## Sn$_{2}$La$_{2}$Te [#166]
HSEsol+SOC results
unit cell volume (hexagonal axes): 466.7 Å³
number of atoms in the cell: 15
volume per atom: 31.12 Å³

## ZnYbSi [#194]
r2SCAN meta-GGA results
unit cell volume: 116.9 Å³
number of atoms in the cell: 6
volume per atom: 19.48 Å³

## AlCuTi$_{4}$ [#123]
r2SCAN meta-GGA results
unit cell volume: 95.70 Å³
number of formula units Z: 1
volume per atom: 15.95 Å³

## TaON [Pca21]
r2SCAN meta-GGA results
unit cell volume: 124.8 Å³
number of formula units Z: 4

## MnCuCaSe$_{3}$ [#11]
r2SCAN meta-GGA results
unit cell volume: 255.2 Å³
number of atoms in the cell: 12
volume per atom: 21.27 Å³

## ScMnF$_{6}$ [#83]
r²SCAN+U results
unit cell volume: 117.7 Å³
number of atoms in the cell: 8

## Ba2Rh2Zn [C2/c]
DFT (PBEsol) results
unit cell volume: 470.7 Å³
number of formula units Z: 4
volume per atom: 23.53 Å³

## AuAg4In [Cmmm]
DFT (PBEsol) results
unit cell volume (12 atoms): 209.0 Å³